compound, symmetry, theory, result
Ca2ZrSnP4, P2/m, MACE-MPA-0 (machine-learned potential), unit cell volume 176.4 Å³; number of formula units Z 1; volume per atom 22.05 Å³
AlIn4SbP4, No. 44, DFT-r2SCAN, conventional cell volume 526.2 Å³; number of formula units Z 2; volume per atom 26.31 Å³
TiZr3Ba4O12, No. 123, DFT-PBEsol, volume of the conventional unit cell 282.3 Å³; number of formula units Z 1
AgCoW2Nb4, No. 166, DFT-PBEsol, conventional cell volume (hexagonal axes) 387.2 Å³; number of atoms in the cell 24; volume per atom 16.13 Å³
Sn3HfO8, Cmmm, SevenNet-0 (machine-learned potential), unit-cell volume 303.5 Å³; number of atoms in the cell 24
InLi2NaF6, No. 146, DFT-HSE06, cell volume (hexagonal axes) 361.0 Å³; number of atoms in the cell 30
AlHgLaSe4, No. 40, DFT-r2SCAN, volume of the conventional unit cell 749.0 Å³; number of atoms in the cell 28
Zn2SiO4, I-42d, DFT-HSE06, cell volume 319.8 Å³; number of atoms in the cell 28
ZrPbS3, No. 160, optB88-vdW, "conventional cell volume (hexagonal axes, Z = 3) 382.3 Å³"
Y3RuO6, R-3, DFT-r2SCAN, "cell volume (hexagonal axes, 60 atoms) 781.2 Å³"
β-Ga2O3, C2/m, MACE-MPA-0 (machine-learned potential), unit-cell volume (20 atoms) 218.6 Å³
ZrHf, No. 187, DFT (LDA), volume of the unit cell (2 atoms) 42.61 Å³
Yb4Bi2O, I4/mmm, MACE-MPA-0 (machine-learned potential), unit cell volume (Z = 2) 372.8 Å³
CuMn3F8, No. 10, AM05, cell volume 146.8 Å³; number of atoms in the cell 12
IrNiSr2O6, No. 87, DFT-r2SCAN, cell volume V 241.2 Å³; number of formula units Z 2; volume per atom 12.06 Å³
Al6ON3, No. 156, DFT-r2SCAN, unit cell volume 941.6 Å³; number of formula units Z 8; volume per atom 11.77 Å³